Calculated properties

| Crystal | Symmetry | Method | Result |
|---|---|---|---|
| Mg4Zn3 | R-3 | r²SCAN | maximum ρλ over the transport axes 11.5 ×10⁻¹⁶ Ω m² |
| La₂In₃ | P4/mbm | r²SCAN | maximum ρλ over the transport axes 30.3 ×10⁻¹⁶ Ω m² |
| La₄RhGe | C2/c | r²SCAN | maximum ρλ over the transport axes 44.6 ×10⁻¹⁶ Ω m² |
| SrPt₂InGe | P2₁/m | r²SCAN | maximum ρλ over the transport axes 21.1 ×10⁻¹⁶ Ω m² |
| SrMg₃Au₂ | P6/mmm | r²SCAN | maximum ρλ over the transport axes 22.5 ×10⁻¹⁶ Ω m² |
| Hf₃FeAl₁₂ | P4/mmm | r²SCAN | maximum ρλ over the transport axes 29.3 ×10⁻¹⁶ Ω m² |
| Mo2CrSi | P42/mmc | r²SCAN | maximum ρλ over the transport axes 11.8 ×10⁻¹⁶ Ω m² |
| Fe₂AlB₂ | P4/mbm | r²SCAN | maximum ρλ over the transport axes 42.4 ×10⁻¹⁶ Ω m²; current spin polarisation P 89 % |
| ZrTi₂S | Pnma | r²SCAN | maximum ρλ over the transport axes 28.6 ×10⁻¹⁶ Ω m² |
| YScCu₄ | Immm | r²SCAN | maximum ρλ over the transport axes 16.6 ×10⁻¹⁶ Ω m² |
| BaMg₂InGa | I4mm | r²SCAN | maximum ρλ over the transport axes 19.6 ×10⁻¹⁶ Ω m² |
| LaIr₂Sn₂ | I4/mmm | r²SCAN | maximum ρλ over the transport axes 16.4 ×10⁻¹⁶ Ω m² |
| SrCa₆Mg₅ | Cmmm | r²SCAN | maximum ρλ over the transport axes 26.2 ×10⁻¹⁶ Ω m² |
| Zr₃Zn₄Sn₂ | C2/m | r²SCAN | maximum ρλ over the transport axes 70.6 ×10⁻¹⁶ Ω m² |
| Ti₂PdIn | P2₁/m | r²SCAN | maximum ρλ over the transport axes 39.3 ×10⁻¹⁶ Ω m² |
| Pt₃Bi₂ | Ibam | r²SCAN | maximum ρλ over the transport axes 30.3 ×10⁻¹⁶ Ω m² |